Calculated properties

According to r2SCAN+rVV10, CsCu2VBr8 (cesium copper vanadium bromide) (space group C2/m) has a unit cell volume of 711.4 Å³ and a number of formula units Z of 2.

At the DFT-PBEsol level, GaInSbAs (space group Pmm2) shows a unit cell volume of 113.4 Å³, a number of atoms in the cell of 4 and a volume per atom of 28.34 Å³.

At the DFT-r2SCAN level, 4H-zinc monosulfide shows a volume of the conventional unit cell (Z = 4) of 156.5 Å³.

At the DFT-r2SCAN level, the Co-Hf-Al compound Co2HfAl (space group Fm-3m) shows a volume of the conventional unit cell (16 atoms) of 219.2 Å³.